Calculated properties

We ran r²SCAN, harmonic, at constant volume on PdCd (space group P4/mmm) and found that its harmonic heat capacity at 298 K by r2SCAN is 48.4 J/(mol K). When ZrSiO₄ (space group I4₁/amd) is calculated with r²SCAN, harmonic, at constant volume, the harmonic heat capacity at 298 K by r2SCAN is 99.0 J/(mol K). When it is measured, the heat capacity is 98.4 J/(mol K) (zircon, 298 K). We ran r²SCAN, harmonic, at constant volume on Nb₃W (space group Cmme) and found that its harmonic heat capacity at 298 K by r2SCAN is 94.8 J/(mol K). We ran r²SCAN, harmonic, at constant volume on UCoC₂ (space group P4/nmm) and found that its harmonic heat capacity at 298 K by r2SCAN is 77.2 J/(mol K). We ran r²SCAN, harmonic, at constant volume on MgSn2O5 (space group Cmcm) and found that its harmonic heat capacity at 298 K by r2SCAN is 149.6 J/(mol K). We ran r²SCAN, harmonic, at constant volume on Sr2Zr7O16 (space group R-3) and found that its harmonic heat capacity at 298 K by r2SCAN is 482 J/(mol K). When Sc6C2O3 (space group C2/m) is calculated with r²SCAN, harmonic, at constant volume, the harmonic heat capacity at 298 K by r2SCAN is 218 J/(mol K). When LiMgH₃ (space group R3̄) is calculated with r²SCAN, harmonic, at constant volume, the harmonic heat capacity at 298 K by r2SCAN is 61.5 J/(mol K). When TiNi₈Ga₃ (space group Pmma) is calculated with r²SCAN, harmonic, at constant volume, the harmonic heat capacity at 298 K by r2SCAN is 277 J/(mol K). When Cs₂AgAu (space group Fm3̄m) (element: Ag) is calculated with r²SCAN+rVV10, harmonic, at constant volume, the harmonic heat capacity at 298 K by r2SCAN is 99.2 J/(mol K). We ran r²SCAN, harmonic, at constant volume on Sr₄H₂O₃ (space group R3̄m) and found that its harmonic heat capacity at 298 K by r2SCAN is 172.8 J/(mol K). We ran r²SCAN, harmonic, at constant volume on RbK₅Si₆B₁₈ (space group P3m1) and found that its harmonic heat capacity at 298 K by r2SCAN is 480 J/(mol K). We ran r²SCAN, harmonic, at constant volume on Hf2Ti3GeO12 (space group P-1) and found that its harmonic heat capacity at 298 K by r2SCAN is 328 J/(mol K). We ran r²SCAN+D4, harmonic, at constant volume on Sb₈Se₃ (space group R3̄m) and found that its harmonic heat capacity at 298 K by r2SCAN is 267 J/(mol K). We ran r²SCAN, harmonic, at constant volume on TiSn4O10 (space group P-421m) and found that its harmonic heat capacity at 298 K by r2SCAN is 278 J/(mol K). When tetragonal ZrOS (space group P4/nmm) is calculated with r²SCAN, harmonic, at constant volume, the harmonic heat capacity at 298 K by r2SCAN is 60.9 J/(mol K).